Simulation summary

Calculations on Ho1 Zn3 (1 0 0) (Pnma, orthorhombic) (top layer half a plane of Zn, then HoZn) with DFT (r2SCAN) yield a work function Φ of 3.6 eV.

Calculations on the (0001) surface of Mg2Pd3Sn (P-3m1) (ending in Pd over Sn) with DFT (r2SCAN) yield a work function Φ of 4.4 eV.